Calculated properties

According to rev-vdW-DF2, YFeI (C2/m) (remark: another spin order may be lower) has a magnetic moment per formula unit of 1.02 μB.
According to r2SCAN meta-GGA, Eu₂Y₂Se₅ (#55) (remark: the magnetic order is undecided) has a total spin moment of 0.00 μB per formula unit.
At the r2SCAN+U level, K₂NiF₅ (#19) (remark: the magnetic order is undecided) shows a total magnetic moment of 0.00 μB/formula unit.
At the rSCAN level, MnNbP₂ (#164) (remark: another spin order may be lower) shows a net moment of 2.51 μB/formula unit.
According to r2SCAN meta-GGA, Hf9Ta7N24 (R-3) has a magnetic moment of 0.00 μB per formula unit.
According to DFT (PBEsol), Zr₃IrCo₂ (#164) (remark: another spin order may be lower) has a total magnetic moment of 1.86 μB per formula unit.
According to DFT (PBE), CuCr2Se4 (Fd-3m) has a total spin moment of 5.13 μB/formula unit.
According to r2SCAN meta-GGA, Sc12Fe6Al (Im-3) has a total spin moment per formula unit of 8.37 μB.
At the vdW-DF2 level, CsCl-type ZrIr shows a total spin moment per formula unit of 0.00 μB.
According to r2SCAN meta-GGA, Sr₂Ag₂In (#15) has a total magnetic moment of 0.00 μB per formula unit.
At the HSEsol level, wurtz-stannite Li₂CdSiS₄ shows a net magnetic moment of 0.00 μB per formula unit.
At the r2SCAN meta-GGA level, CuZn₃S₄ (#121) shows a total magnetic moment of 0.00 μB per formula unit.
At the r2SCAN+rVV10 level, T′-Nd₂CuO₄ (remark: in its own antiferromagnetic order; 4f moments left out) shows a magnetic moment per formula unit of 0.00 μB.
According to r2SCAN+rVV10, TiOF (#65) has a magnetic moment of 0.00 μB per formula unit.
According to r2SCAN meta-GGA, CaPtSi (#109) has a total magnetic moment of 0.00 μB/formula unit.
At the r2SCAN meta-GGA level, K2Pd3Ge (R-3m) shows a net moment of 0.00 μB per formula unit.
According to TM, HfZrCo₂Au₂Zn₂ (#115) (remark: another spin order may be lower) has a magnetic moment of 3.21 μB/formula unit.
At the r2SCAN+rVV10 level, shandite-type Pd₃Tl₂S₂ shows a net magnetic moment of 0.00 μB/formula unit.
According to DFT-LDA, TiCrSe₂ (#162) (remark: another spin order may be lower) has a net moment per formula unit of 1.56 μB.
According to DFT (PBEsol), TaVP₂ (#123) (remark: not the ground state) has a magnetic moment of 0.85 μB/formula unit.
According to DFT (PBEsol), Mn₃Co₂NiSi₆ (#65) (remark: another spin order may be lower) has a net moment of 3.61 μB per formula unit.
According to r2SCAN+U, MnSn₂F₆ (#15) has a net magnetic moment of 5.00 μB/formula unit.
At the r2SCAN+rVV10 level, InSiPS2 (P63mc) shows a total spin moment of 0.00 μB per formula unit.
According to r2SCAN meta-GGA, MoMnCo₂ (#156) has a net magnetic moment per formula unit of 0.00 μB.
At the r2SCAN meta-GGA level, Ni₃Co₄Ga (#123) (remark: another spin order may be lower) shows a net magnetic moment of 8.97 μB/formula unit.
At the r2SCAN+rVV10 level, Na3CaNb4O12 (Pm) shows a net moment of 0.00 μB/formula unit.
According to DFT (PBEsol), PrSc3B4O12 (R32) (remark: another spin order may be lower) has a magnetic moment of 2.0 μB/formula unit.
According to r2SCAN meta-GGA, Zr₄Cu₂In₅ (#12) has a net moment of 0.00 μB/formula unit.
According to r2SCAN meta-GGA, CaSc₅V₃ (#129) has a total spin moment per formula unit of 0.00 μB.
At the DFT (PBEsol) level, Co₃GeSnS₂ (#166) shows a net magnetic moment of 0.51 μB per formula unit.
According to r2SCAN meta-GGA, CePd2Al2 (P4/nmm) has a total spin moment of 1.27 μB/formula unit.
At the DFT (PBEsol) level, Y₂Co₃RuP₄ (#21) (remark: another spin order may be lower) shows a magnetic moment of 1.18 μB/formula unit.